First-principles data

crystalline W3Al on an a-ZrO2 substrate, with 4.5 interfacial O atoms per nm²
functional: r2SCAN with HSE06 band edges
remark: a learned potential made the glass; doubtful
hole barrier: 3.888 eV

crystalline NbTaN2 on an a-HfO2 substrate, with 4.5 interfacial O atoms per nm²
functional: r2SCAN with HSE06 band edges
remark: a learned potential made the glass; doubtful
hole barrier: 3.305 eV

crystalline HfW on amorphous HfO2 with 2 O/nm² between them
functional: r2SCAN with HSE06 band edges
remark: a learned potential made the glass; doubtful
hole barrier: 4.242 eV

crystalline Zr3Nb on an a-Al2O3 substrate
functional: r2SCAN with HSE06 band edges
remark: a learned potential made the glass; doubtful
hole barrier: 4.821 eV

largely disordered LaTl on an a-HfSiO4 substrate, with 4.5 interfacial O atoms per nm²
functional: r2SCAN with HSE06 band edges
remark: a learned potential made the glass; doubtful
hole barrier: 5.091 eV

BeTa on an a-SiO2 substrate
functional: r2SCAN with HSE06 band edges
remark: a learned potential made the glass; doubtful
hole barrier: 5.224 eV

crystalline V3Ru on amorphous Al2O3 with 2 O/nm² between them
functional: r2SCAN with HSE06 band edges
remark: a learned potential made the glass; doubtful
hole barrier: 4.366 eV

largely disordered CaSr on amorphous ZrO2
functional: r2SCAN with HSE06 band edges
remark: a learned potential made the glass; doubtful
hole barrier: 4.437 eV

1L BiOI on a Pt(111) electrode
functional: r2SCAN+rVV10 with HSE06 band edges
remark: this method failed a lab check: a barrier's change between two contacts, against spectra
hole barrier: 2.16 eV

1L BiOI on a PdTe2 electrode
functional: r2SCAN+rVV10 with HSE06 band edges
remark: this method failed a lab check: a barrier's change between two contacts, against spectra
hole barrier: 2.13 eV

a-Hf0.7Nb0.3O1.56N0.39 on GaN
functional: r2SCAN with hybrid band edges
remark: a learned potential made the glass
hole barrier: 0.173 eV

largely disordered Zr3Pt on an a-Al2O3 substrate, with 4.5 interfacial O atoms per nm²
functional: r2SCAN with HSE06 band edges
remark: a learned potential made the glass; doubtful
hole barrier: 5.012 eV